Ti4AuC2S in P-6m2; r2SCAN meta-GGA; cell volume V (Z = 1): 105.4 Å³; volume per atom: 13.18 Å³